Simulation summary

We ran r²SCAN on CdSe (space group Cmc21) and found that its unit-cell volume (8 atoms) is 231.5 Å³. When MgPd2Al (space group Fm-3m) is calculated with r²SCAN, the unit-cell volume (16 atoms) is 237.1 Å³ and the volume per atom is 14.82 Å³. When cubic O3SrTi is calculated with r²SCAN0, the unit-cell volume is 58.45 Å³, the number of formula units Z is 1 and the volume per atom is 11.69 Å³. We ran GGA-PBEsol on Br4Cs2Pb (space group C2/m) and found that its unit-cell volume (14 atoms) is 539.7 Å³. When Al2IrO6 (space group C2) is calculated with r²SCAN, the unit-cell volume is 509.8 Å³ and the number of atoms in the cell is 54. We ran GGA-PBEsol on rock-salt BrRb (space group Fm-3m) and found that its unit-cell volume (8 atoms) is 321.1 Å³. We ran AM05 on CaCu2AgZn2 (space group P-3m1) and found that its unit-cell volume is 101.4 Å³ and its number of formula units Z is 1. When CdCu2S3SeSn (space group Cm) is calculated with HSE06+D3, the unit-cell volume is 341.1 Å³, the number of atoms in the cell is 16 and the volume per atom is 21.32 Å³. We ran r²SCAN on CaO3Te (space group R-3) and found that its unit-cell volume (hexagonal axes, 90 atoms) is 1580 Å³ and its volume per atom is 17.55 Å³. We ran PET-MAD-S 1.6 (machine-learned potential) on Hg2SeTe (space group R3m) and found that its unit-cell volume (hexagonal axes, 24 atoms) is 782.8 Å³ and its volume per atom is 32.62 Å³. We ran SevenNet-l3i5 (machine-learned potential) on NiSi2TiV2 (space group R-3m) and found that its unit-cell volume (hexagonal axes, Z = 3) is 279.2 Å³. We ran r²SCANh on B8Ca23HgO24Sb8 (space group P-6m2) and found that its unit-cell volume is 1164 Å³ and its number of formula units Z is 1. We ran AM05 on Ta3NbN4 (space group C2) and found that its unit-cell volume is 170.2 Å³, its number of atoms in the cell is 16 and its volume per atom is 10.64 Å³. We ran r²SCAN on BCdLiO3 (space group P-6) and found that its unit-cell volume (18 atoms) is 194.8 Å³. When Ge2Mn (space group Fmmm) is calculated with GGA-PBEsol (remark: not the ground state), the unit-cell volume (24 atoms) is 339.2 Å³. When SrCaLa2Pt8 (space group C2/m) is calculated with SevenNet-0 (machine-learned potential) (remark: doubtful: it relaxed to a cell whose proportions differ from the given one's by over 8%), the unit-cell volume is 548.6 Å³, the number of atoms in the cell is 24 and the volume per atom is 22.86 Å³.